Computed values

We ran hybrid DFT (HSE06) on Na3ScNp2Se6 [C2/m] and found that its theoretical energy band gap is 1.4 eV.
We ran hybrid DFT (HSE06) on Cl on S's site in 2H-MoS2 [P63/mmc] and found that its emission FWHM at 300 K for hole capture in charge state 0 is 0.30 eV.